Simulation summary

chromium(II) fluoride (CrF2) [P2_1/c], cell and ions relaxed in r2SCAN+U by RPA (remark: from antiferromagnetic bcc Cr and F₂ molecules) → formation energy -2.60 eV/atom [expt.: formation enthalpy -778.2 kJ/mol (298 K)]
cubic TiIr3(111)/hexagonal BeO(0001)A stack by r²SCAN+rVV10 → d_min (film–substrate) 1.94 Å, interfacial dipole energy 0.14 eV
Ti-Pt compound Ti3Pt [P6_3/mmc] by PET-OMat-S (machine-learned potential) → formation energy -0.48 eV/atom
monolayer TeO2 stacked on monolayer WSeTe by r²SCAN+rVV10 with HSE06 band edges (remark: this method failed a lab check: barrier for holes) → valence band offset of WSeTe with respect to TeO2 1.97 eV
Ba2Pb4O2H2S5 [C2] by vdW-DF3-opt2 → net magnetization 0.00 Bohr magnetons per atom
beta-MoSi2 [P6222] by r²SCAN with spin–orbit coupling (remark: The undoped crystal's own electrons and holes change the coefficient by 10 μV/K or more up to 10¹⁹ per cm³ at 300 K, up to 10²⁰ at 600 K and up to 10²⁰ at 900 K, and the second set's often at heavier doping and lower temperature too. Those values hang on the gap, and on giving electrons and holes the same relaxation time. HSE06 gives these bands a gap of 0.54 eV) → undoped Seebeck coefficient at 300 K -20 uV/K, undoped Seebeck coefficient at 600 K 2 uV/K, undoped Seebeck coefficient at 900 K 31 uV/K
Y-Ir-Al compound YIr2Al3 [P6/mmm] by r2SCAN meta-GGA → spectral width of the indefinite-permittivity range 0.00 eV, avg. Im ε_inter for λ from 800 to 2500 nm 28
Ti-Ag-Ga compound Ti4AgGa5 [P4/mmm] by r2SCAN meta-GGA → Vzz(Ag) 2.41 ×10²¹ V/m², (Vxx − Vyy)/Vzz at the Ag site 0.00
Ca2Fe7O11 (calcium iron oxide) [C2/m], (110)-oriented surface, terminated by Ca over FeO, from the bulk band edges by HSE06 hybrid DFT → surface EA 2.30 eV
CdZnS2 [Cm], (010) surface, 3.9 Å film by HISS → surface EA 3.18 eV
Ba3FeRu2O9 (barium iron ruthenium oxide) [P6_3/mmc], at 600 kelvin by r²SCAN+U → median free path of the heat carriers 12 nm, median group velocity of heat-carrying phonons 2.7 km s⁻¹, median τph (heat carriers) 4.1 ps
Gd5Ru19P12 (gadolinium ruthenium phosphide) [P-62m] by r2SCAN meta-GGA → d ln M/d ln V 0.05, bulk modulus B 219 GPa
IrBeB3 [Pmn21] by HSE06 hybrid DFT → net magnetization 0.00 Bohr magnetons per atom
NaKAsH [P3m1] by PET-OMat-S (machine-learned potential) (remark: without LO-TO splitting) → maximum zone-center phonon frequency (no LO-TO splitting) 1919 cm^-1
Rh-In-Al compound Rh5InAl4 [P4/mmm] by r2SCAN meta-GGA → dimensionless electron–phonon coupling (EPC) strength λ 0.17, relative contribution of the three lowest phonon branches to λ 36 %, SC transition temperature (Tc) 0.00 K, superconducting critical temperature Tc (anisotropic calculation) 0.00 K, phonon-enhanced Sommerfeld coefficient 7.4 mJ/(K² mol of formula units), N_↑(EF) + N_↓(EF) 0.27 per eV per atom
half-Heusler ZrNiGe [F-43m] by r2SCAN meta-GGA → F_vib(50 K) 36 meV per atom, F_vib(100 K) 34 meV per atom, F_vib(200 K) 20 meV per atom, F_vib(298 K) -5 meV per atom, F_vib(600 K) -124 meV per atom, F_vib(1000 K) -340 meV per atom
Ti7TaC8 (titanium tantalum carbide) [Fm-3m], at 300 kelvin by r2SCAN meta-GGA → cubic anharmonic force as a percentage of the harmonic force at classical thermal displacements 9, % of heat-carrying phonon scattering from 4ph processes 2
KAlSnS4 (potassium aluminum tin sulfide) [I-4] by r²SCAN+rVV10 → Vzz(K) 1.11 ×10²¹ V/m², (Vxx − Vyy)/Vzz at the K site 0.00, magnitude of the K quadrupole coupling constant 1.62 MHz, max. NQR freq. (K) 0.809 MHz, Vzz(Al) 3.17 ×10²¹ V/m², (Vxx − Vyy)/Vzz at the Al site 0.00
Y2BC2 (211) [I4/mmm] by DFT (PBEsol) → vacuum work function 2.68 eV
C6H2Cl2O4 [P2_1/c] by r2SCAN meta-GGA → hole effective mass (harmonic mean over directions) 3.327 m_e
Na2UF8 (sodium uranium fluoride) [I4/mmm] by HSE06 hybrid DFT → calculated smallest direct band-gap energy Eg,dir 4.67 eV, calculated band gap with SOC 4.47 eV
ordered CuNiZn2Si0.5Ge0.5 [P2/m] by r²SCAN-L → DOS within ~0.4 eV of EF 0.275 states/eV per atom
Si5C [Cm], Sb(Si) center (site 5 of 10), 10% Sb doping by r2SCAN meta-GGA → length of lattice vector a 12.01 Å, unit cell dimension b 3.773 Å, c-axis length 10.28 Å, mean dopant–neighbour distance over the 3 closest atoms 2.258 Å, ΔV/V (per-atom volumes) 7.380 %
Mo2Mn3Si (molybdenum manganese silicide) [P6_3/mmc], double counting: fixed, bands: r2scan, kelvin: 600 by r²SCAN+DMFT at 600 K with a fixed double counting → magnetic-ion character at the poorer band edge in DMFT, set to 0 if gapless or if a wide band determines the gap 0.00 %
Y-Ni-Ga compound Y3Ni8Ga [R3m] by r2SCAN meta-GGA → small-sphere absorption in water over the 400–700 nm range 16 μm²/μm³, small-sphere absorption in water over the 700–1350 nm range 4.5 μm²/μm³
cubic CdSe(110) contacted by orthorhombic PtSi(100) by r²SCAN+rVV10 with HSE06 band edges (remark: this method failed a lab check: a barrier's change between two metals on one substrate) → Schottky barrier height for electrons 0.18 eV, Schottky barrier height for holes 1.21 eV
Tl2Ce2TiS6 (thallium cerium titanium sulfide) [C2/m] by r²SCAN+rVV10 → calculated smallest direct band-gap energy Eg,dir 0.13 eV, calculated band gap with SOC 0.12 eV
CsCl-type CsAu [Pm-3m] by HSE06 with spin–orbit coupling → intrinsic charge-carrier density (ni, 600 K) 2.3e+14 per cm³, intrinsic charge-carrier density (ni, 900 K) 1.8e+16 per cm³
Ta-Cr-Mn compound Ta6Cr5Mn [Immm] by r2SCAN meta-GGA → density of states at the Fermi level with spin-orbit coupling 0.72 per eV per atom, cohesive energy Ec including the spin-orbit interaction 5.44 eV/atom
tetragonal silver gallium sulfide, under biaxial strain of +3.6% in the (100) plane by mBEEF → electron band mass 0.19 m_e
ordered Ba0.5Sr0.5GaSi [P6_3/mmc] by r2SCAN meta-GGA → Bader partial charge averaged over Ba sites 1.15 e, Bader partial charge averaged over Sr sites 1.35 e, Bader partial charge averaged over Ga sites -0.42 e, Bader partial charge averaged over Si sites -0.83 e
K3GdSb2O6 [P-3m1] by r2SCAN meta-GGA → Curie-Weiss temperature θCW -0.63 K